Q: What does HSE06 hybrid DFT give for RbAg2SbS4 (P3221) (on the r2SCAN+rVV10 structure)?
A: The computed least direct gap is 1.85 eV.

Q: What does r2SCAN+U give for LaCrMoO$_6$ (lanthanum chromium molybdenum oxide) (P$\bar{3}$1c, no. 163)?
A: The computed least direct gap is 1.63 eV.